Calculated properties

When ordered Ba0.5Sr0.5TiO3 (R3m) is calculated with MACE-MPA-0+D3(BJ) (machine-learned potential), the unit cell volume (hexagonal axes, 30 atoms) is 377.6 Å³.

When NiCu47Sn16 (Cm) is calculated with r²SCAN, the unit cell volume is 1793 Å³ and the number of formula units Z is 2.

We ran r²SCAN on Al6P2AsSb3 (P3m1) and found that its unit cell volume (12 atoms) is 302.5 Å³.

When Na2BiNbO6 (R3) is calculated with GGA-PBE, the unit cell volume (hexagonal axes, 30 atoms) is 392.8 Å³.

We ran r²SCAN on Ba3BeON2 (P4/mmm) and found that its unit cell volume (7 atoms) is 144.8 Å³.

When SrBiNbO5 (Pnma) is calculated with r²SCAN, the unit cell volume (32 atoms) is 516.5 Å³.

When ZrTiCu (P4/mmm) is calculated with HSE, the unit cell volume (Z = 2) is 104.3 Å³.

When Cu3Fe3Ga2Te8 (P-4) is calculated with r²SCAN, the unit cell volume (16 atoms) is 435.7 Å³.

We ran r²SCAN+rVV10 on Nb5Ge3 (P63/mcm) and found that its unit cell volume is 268.6 Å³ and its number of formula units Z is 2.

When Cd3HgSeTe3 (Cm) is calculated with PET-OMat-S+D3(BJ) (machine-learned potential), the unit cell volume is 532.3 Å³ and the number of formula units Z is 2.

When V2PdC (R3m) is calculated with GGA-PBEsol, the unit cell volume (hexagonal axes, 12 atoms) is 138.0 Å³.

We ran SevenNet-0 (machine-learned potential) on GeIrF6 (P-3) and found that its unit cell volume is 335.3 Å³ and its number of formula units Z is 3.